compound & symmetry & case & functional & remark & result \\
\hline
Pt$_2$Ag$_3$ & R$\bar{3}$m, #166 & - & EAM (force field) & - & lowest optical phonon frequency at Γ (imaginary shown as negative) 37.68 1/cm \\
Cs$_3$RbNa$_2$P$_2$ & P3m1, #156 & - & SG4 & - & lowest optical phonon frequency at Γ (imaginary shown as negative) 25.24 1/cm \\
TiNi$_2$ & Fd$\bar{3}$m, #227 & - & DFT (r2SCAN) & - & lowest optical phonon frequency at Γ (imaginary shown as negative) -31.26 1/cm \\
CuIn$_3$As$_2$S$_2$ & P$\bar{4}$m2, #115 & - & hybrid DFT (HSE06) & - & lowest optical phonon frequency at Γ (imaginary shown as negative) 48.10 1/cm \\
Y$_6$Zn$_4$AlGa & C2/m, #12 & - & DFT (PBEsol) & - & lowest optical phonon frequency at Γ (imaginary shown as negative) 70.66 1/cm \\
LaYCu$_2$S$_4$ & P$\bar{3}$m1, #164 & ε$_{biax}$ = +1.5% in the (11$\bar{2}$0) plane, all other strains zero & DFT (r2SCAN) & - & lowest optical phonon frequency at Γ (imaginary shown as negative) 15.77 1/cm; direction-averaged optical dielectric constant 5.026; orientationally averaged refractive index in the long-wavelength limit 2.242 \\
scheelite-type LuVO$_4$ & - & at 5 gigapascals & HSE12s & - & lowest optical phonon frequency at Γ (imaginary shown as negative) 121.1 1/cm \\
Mg$_3$Zn$_2$Se$_5$ & I$\bar{4}$m2, #119 & - & DFT (r2SCAN) & - & lowest optical phonon frequency at Γ (imaginary shown as negative) 46.45 1/cm; direction-averaged optical dielectric constant 5.004; orientationally averaged refractive index in the long-wavelength limit 2.237 \\
PtSe$_2$ & Fd$\bar{3}$m, #227 & - & DFT (r2SCAN) & - & lowest optical phonon frequency at Γ (imaginary shown as negative) 73.05 1/cm \\
Au$_2$SnSTe$_2$ & P3m1, #156 & in the unit cell of In$_2$SnSTe$_2$ & DFT (PBEsol) & doubtful: a control may not isolate what it is meant to, or may not be quite as described & lowest optical phonon frequency at Γ (imaginary shown as negative) -80.80 1/cm \\
Sr$_2$FeO$_3$ & Immm, #71 & - & PET-OMat-S (machine-learned potential) & - & lowest optical phonon frequency at Γ (imaginary shown as negative) 110.4 1/cm \\
Pd3Cd2 & I4/mmm & - & DFT (PBEsol) & - & lowest optical phonon frequency at Γ (imaginary shown as negative) 92.36 1/cm \\
Mg2CdHg4S7 & R3m & +1% biaxial strain in the (0001) plane & DFT (r2SCAN) & - & lowest optical phonon frequency at Γ (imaginary shown as negative) 17.11 1/cm \\
ZrRh$_2$Li & P4/mmm, #123 & - & DFT (r2SCAN) & - & lowest optical phonon frequency at Γ (imaginary shown as negative) 120.2 1/cm \\
SrNiAuZn & R3m, #160 & - & MACE-MPA-0 (machine-learned potential) & - & lowest optical phonon frequency at Γ (imaginary shown as negative) 65.26 1/cm \\
CaCu$_2$GeS$_4$ & I222, #23 & - & PET-OMat-S (machine-learned potential) & - & lowest optical phonon frequency at Γ (imaginary shown as negative) 59.08 1/cm \\
Ta$_2$V$_3$C$_2$N$_3$ & P3m1, #156 & - & SevenNet-l3i5 (machine-learned potential) & - & lowest optical phonon frequency at Γ (imaginary shown as negative) 58.07 1/cm \\
Ta5V & Cmmm & +1.5% biaxial strain in the (010) plane & DFT (PBEsol) & - & lowest optical phonon frequency at Γ (imaginary shown as negative) 80.14 1/cm \\
Au$_2$InGaSeTe$_3$ & P1, #1 & at 6 gigapascals & hybrid DFT (HSE06) & - & lowest optical phonon frequency at Γ (imaginary shown as negative) 25.53 1/cm \\
La2Ag6AlGa3 & P-6m2 & - & PET-OMat-S (machine-learned potential) & - & lowest optical phonon frequency at Γ (imaginary shown as negative) 48.07 1/cm \\
Pb$_4$GeSe$_2$Te$_3$ & R3m, #160 & - & GFN1-xTB (tight binding) & - & lowest optical phonon frequency at Γ (imaginary shown as negative) -103.5 1/cm \\
W$_4$Nb$_7$Mo & I4/mmm, #139 & in the unit cell of Ta$_4$Nb$_7$Mo & DFT (PBEsol) & - & lowest optical phonon frequency at Γ (imaginary shown as negative) 63.91 1/cm \\
MoNiCu & P$\bar{6}$m2, #187 & - & DFT (PBEsol) & - & lowest optical phonon frequency at Γ (imaginary shown as negative) 113.0 1/cm \\
Na$_4$AuBr$_2$Cl & P2/m, #10 & - & PET-OMAD-S (machine-learned potential) & - & lowest optical phonon frequency at Γ (imaginary shown as negative) 40.69 1/cm \\
SrCaS2O8 & R-3 & - & r2SCAN+D4 & - & lowest optical phonon frequency at Γ (imaginary shown as negative) 73.79 1/cm; direction-averaged optical dielectric constant 2.643; orientationally averaged refractive index in the long-wavelength limit 1.626; linear birefringence (e-ray index minus o-ray index) -0.018 \\
CsK2Au3Bi2 & R-3m & - & optPBE-vdW & - & lowest optical phonon frequency at Γ (imaginary shown as negative) 27.69 1/cm \\
Sn$_2$ZrS$_2$Se$_4$ & P$\bar{3}$m1, #164 & - & rVV10 & - & lowest optical phonon frequency at Γ (imaginary shown as negative) 19.66 1/cm \\
RhSn$_2$ & Fm$\bar{3}$m, #225 & - & SevenNet-0 (machine-learned potential) & - & lowest optical phonon frequency at Γ (imaginary shown as negative) 112.4 1/cm \\
γ′-Ni$_3$Al & Pm$\bar{3}$m, #221 & ε$_{biax}$ = +1.6% in the (001) plane, all other strains zero & hybrid DFT (HSE06) & - & lowest optical phonon frequency at Γ (imaginary shown as negative) 201.4 1/cm \\
BaAu$_2$GaGe & I$\bar{4}$m2, #119 & (110)-plane biaxial strain: -2.25% & DFT (r2SCAN) & - & lowest optical phonon frequency at Γ (imaginary shown as negative) 55.30 1/cm \\
Sr$_3$Ca$_3$CoCu$_2$Al$_3$ & Cm, #8 & at 1 gigapascals & DFT (PBEsol) & - & lowest optical phonon frequency at Γ (imaginary shown as negative) 66.93 1/cm \\
ScRhPt2 & P4/mmm & - & PET-OMat-S (machine-learned potential) & - & lowest optical phonon frequency at Γ (imaginary shown as negative) 117.2 1/cm \\